SiGe3N4O2 (P1) was studied in BLYP (remark: doubtful: it includes the strain energy of another functional's geometry), where its ΔE_f equals -0.67 eV per atom.

Ge2SnSe2Te2 (C2/m) was studied in vdW-DF-cx, where its ΔE_f equals -0.10 eV per atom.

Within optB86b-vdW, SrCa3Pb2Sn2O12 (P1) (remark: doubtful: it includes the strain energy of another functional's geometry) is found to have a ΔE_f of -2.25 eV per atom.

CdGaAlS4 (I-4) was studied in HSE06 hybrid DFT, where its ΔE_f equals -0.97 eV per atom.

Within r2SCAN meta-GGA, ZnGaO(BO3) (Pnma) is found to have a ΔE_f of -2.13 eV per atom.

Within MACE-MPA-0+D3(BJ) (machine-learned potential), Y2HfZrN2O4 (C2) is found to have a ΔE_f of -2.95 eV per atom.

La3N2Se (P-3m1) was studied in r2SCAN meta-GGA, where its ΔE_f equals -1.78 eV per atom.

Within r2SCAN meta-GGA, SrNiS3 (P6_3/mmc) is found to have a ΔE_f of -1.03 eV per atom.